DFT results

According to r2SCAN+rVV10, SrNpAs2 [R-3m, no. 166] has a net magnetic moment of 0.00 μB/atom.
According to r2SCAN+rVV10, KScSiSe4 [P21/m] has an electron density of states mass of 1.9 m_e, an effective density of conduction states at 300 K of 6.4e+19 per cm³, a distance to the next conduction band of 0.22 eV, a hole mass of 0.95 m_e, a hole density of states mass of 2.5 m_e and an effective density of valence states at 300 K of 1e+20 per cm³.
At the DFT (r2SCAN) level, Ba2CaRuO6 [Fm-3m, no. 225] shows a net magnetic moment of 0.20 μB/atom.
According to DFT (r2SCAN), A15 Mo3Sn [Pm-3n] (at 300 K) (remark: metallic, and in good metals electrons carry most of the heat; the lattice part leaves out scattering by electrons, so may be too high) has an electronic thermal conductivity by Wiedemann Franz at 300 K of 41 W/(m K), a lattice thermal conductivity of 20 W/(m K), an isotopically pure lattice thermal conductivity of 25 W/(m K), a lattice thermal conductivity in 100 nm grains of 13 W/(m K), a lattice thermal diffusivity of 8.4 mm²/s, an isochoric heat capacity of 2.35 MJ/(m³ K) and a heat capacity weighted anharmonic linewidth percent of frequency of 0.29.
According to r2SCAN+D3(BJ), LaBiO4 [I4_1/a, no. 88] (remark: without LO-TO splitting) has a highest zone-center phonon frequency of 634 cm-1.
At the r2SCAN + SOC level, Ba2SnOF6 [Cc, no. 9] shows a valence spin splitting of 0.00 meV and a conduction spin splitting of 0.00 meV.
According to r2SCAN+rVV10, C11H8IN3O2 [P-1, no. 2] has an electrons per atom (filled shells, C 2p) of 2.6, a band centre from the valence band top (filled shells, C 2p) of -4.83 eV, an electrons per atom (filled shells, H 1s) of 0.6, a band centre from the valence band top (filled shells, H 1s) of -6.51 eV, an electrons per atom (filled shells, O 2p) of 4.6 and a band centre from the valence band top (filled shells, O 2p) of -3.93 eV.
According to DFT (r2SCAN), δ-titanium(II) hydride [Fm-3m, no. 225] (remark: the magnetic order is undecided) has a net magnetic moment of 0.07 μB/atom.
According to DFT (r2SCAN), AmMo2Si2C [P4/mmm, no. 123] has a states at Fermi level with spin-orbit coupling of 0.57 per eV per atom.
According to DFT (r2SCAN), SbO(PO4) [C2/c] has an elastic constant (C44) of 28.2 GPa, an elastic constant (C55) of 112 GPa, an elastic constant (C66) of 51.2 GPa, an elastic constant (C15) of 30.0 GPa, an elastic constant (C25) of 31.9 GPa and an elastic constant (C35) of -28.5 GPa.
At the perturbation theory (r2SCAN) level, CdInAsS [R3m, no. 160] shows an electronic permittivity, as AMSET was given it of 8.5.
According to DFT (r2SCAN), Zr2CoP [P2_1/m, no. 11] has a states at the Fermi level of 0.67 per eV per atom.
At the rVV10 level, a freestanding sheet of PtPdSe4 [C2/m, no. 12] (1 layer thick) shows a cleavage energy of 0.59 J/m2.
At the DFT (r2SCAN) level, AgAlO2 [Pna21] shows a lowest optical phonon at the zone centre (negative if imaginary) of 49.00 cm⁻¹.
According to r2SCAN+rVV10, amorphous Si70N13O9H8 at 2.172 g/cm³ (remark: a learned potential made the glass) has a harmonic heat capacity (500 K) of 0.920 J/(g K) and a harmonic heat capacity (600 K) of 0.959 J/(g K).
At the DFT (r2SCAN) level, SrPt3Ga6 [P2_1/m, no. 11] shows a theoretical band gap of 0.00 eV.
According to r2SCAN+rVV10, ZnIn2Te3S [P1] (at 600 K) has a lattice thermal conductivity (a) of 1.9 W/(m K), a lattice thermal conductivity (b) of 2.0 W/(m K) and a lattice thermal conductivity (c) of 2.0 W/(m K).
At the hybrid DFT (HSE06) level, KNdW2O8 (potassium neodymium double tungstate) [C2/m, no. 12] (remark: without LO-TO splitting) shows a highest zone-center phonon frequency of 952 cm-1.
At the r2SCAN+rVV10 with HSE06 band edges level, fluorite CaF2 (111) with a rhombohedral GeTe (11-20) overlayer shows a valence offset (film less substrate) of 5.53 eV and a conduction offset (film less substrate) of -3.26 eV.
At the r2SCAN+U level, Rb3NiF7 [P4/mbm, no. 127] shows a bulk modulus of 31 GPa.
According to DFT (r2SCAN), Sr6Ta2O11 [P1, no. 1] (remark: signs depend on the cell's orientation) has a Pockels coefficient (r31) of 0.05 pm/V, a Pockels coefficient (r11) of -0.04 pm/V, a Pockels coefficient (r42) of -0.04 pm/V, a Pockels coefficient (r53) of -0.03 pm/V, a Pockels coefficient (r33) of -0.02 pm/V and a Pockels coefficient (r63) of 0.01 pm/V.
At the r2SCAN+rVV10 shifted to the HSE06 gap level, BaAg2SnSe3S [P1] shows a theoretical onset above band gap of 1.22 eV, an onset of direct absorption at 10 per μm of 2.77 eV, a direct absorption at 589 nm of 0.71 per μm and an efficiency of an ideal solar cell 0.5 μm thick by direct absorption of 9.4 %.
According to r2SCAN+rVV10, K2TiI2Br4 [C2/m, no. 12] has an electrons per atom (filled shells, Br 4p) of 5.4 and a band centre from the valence band top (filled shells, Br 4p) of -1.91 eV.
At the r2SCAN+rVV10 level, C13H10F3NO2 [P-1] shows a field gradient Vzz (N) of -8.40 ×10²¹ V/m², a field gradient's asymmetry (N) of 0.26, a quadrupole coupling size (N) of 4.15 MHz and a highest NQR line (N) of 3.39 MHz.